DFT results

1. Pb(OH)I (space group Pnma), holes: r²SCAN with spin–orbit coupling maximum S²σ/τ at 300 K 7.7 ×10¹⁰ W/(m K² s), maximum S²σ/τ at 600 K 20 ×10¹⁰ W/(m K² s), maximum S²σ/τ at 900 K 29 ×10¹⁰ W/(m K² s)
2. Sr2GeTe2S2 (space group P21/m), electrons: HSE06 with spin–orbit coupling maximum power factor divided by relaxation time at 300 K with a Seebeck coefficient magnitude of at least 100 μV/K 5.0 ×10¹⁰ W/(m K² s), maximum power factor divided by relaxation time at 600 K with a Seebeck coefficient magnitude of at least 100 μV/K 14 ×10¹⁰ W/(m K² s), maximum power factor divided by relaxation time at 900 K with a Seebeck coefficient magnitude of at least 100 μV/K 31 ×10¹⁰ W/(m K² s)